Calculated properties

We ran r²SCAN+rVV10 on Cs₃Ag₂Br₇ [I4/mmm] and found that its unit cell volume (Z = 2) is 814.1 Å³ and its volume per atom is 33.92 Å³.